Calculated properties

We ran PET-OMat-S (machine-learned potential) on trigonal CrVP₂ (space group P3̄m1) and found that its unit cell volume (4 atoms) is 51.03 Å³.

When alpha-ThSiO₄ is calculated with r²SCAN, the unit cell volume is 323.5 Å³ and the number of atoms in the cell is 24.

When double perovskite La₂MgSnO₆ is calculated with HSE, the unit cell volume (20 atoms) is 258.8 Å³ and the volume per atom is 12.94 Å³.

When trigonal Hf₃CN₂ (space group P3̄m1) is calculated with r²SCAN, the unit cell volume (6 atoms) is 71.48 Å³ and the volume per atom is 11.91 Å³.

When tetragonal KRh₂P₂ (space group I4/mmm) is calculated with HSE, the unit cell volume is 200.0 Å³ and the number of atoms in the cell is 10.

When mitrofanovite Pt₃Te₄ is calculated with r2SCAN+rVV10, the unit cell volume (hexagonal axes, 21 atoms) is 497.3 Å³.

We ran GGA-PBE on tetragonal CaRu₂P₂ (space group I4/mmm) and found that its unit cell volume is 163.0 Å³ and its number of formula units Z is 2.

We ran GGA-PBEsol on orthorhombic Ge₂N₂O (space group Cmc2₁) and found that its unit cell volume is 277.1 Å³ and its number of atoms in the cell is 20.

When rhombohedral Sc₄TeS₂ (space group R3̄m) is calculated with r2SCAN+rVV10, the unit cell volume (hexagonal axes) is 436.8 Å³, the number of atoms in the cell is 21 and the volume per atom is 20.80 Å³.

When In4Se3S (space group P2/m) is calculated with HSE06+D3, the unit cell volume is 471.5 Å³ and the number of atoms in the cell is 16.

We ran HISS on monoclinic InB₃Sb₄ (space group Cm) and found that its unit cell volume is 339.9 Å³ and its number of formula units Z is 2.

When hexagonal CaCdPb (space group P6̄2m) is calculated with GGA-PBE, the unit cell volume (Z = 3) is 258.2 Å³.

We ran AM05 on tetragonal CaMg₃Zn (space group I4mm) and found that its unit cell volume is 246.0 Å³ and its number of atoms in the cell is 10.

We ran GGA-PBE on rhombohedral NaSiB₃ (space group R3̄m) and found that its unit cell volume (hexagonal axes) is 357.9 Å³ and its number of formula units Z is 6.

When orthorhombic Ti₂NbP (space group Cmcm) is calculated with N12, the unit cell volume is 238.9 Å³, the number of atoms in the cell is 16 and the volume per atom is 14.93 Å³.

We ran r²SCAN on tetragonal LaTiAsO (space group P4/nmm) and found that its unit cell volume (Z = 2) is 156.9 Å³.